Simulation summary

With r2SCAN, harmonic, we obtain for CdLa₂O₄ (Pnma) a first phonon band gap edge ratio from r2SCAN (upper/lower, 1 when there is no gap) of 1, a ZPVE (r²SCAN) of 47.3 meV atom⁻¹ and a r2SCAN vibrational entropy at 298 K of 191.1 J/(mol K).

Calculations on Al₂Nb (P6/mmm) with PBEsol+DMFT yield a γ of 4.662 mJ/(mol K²).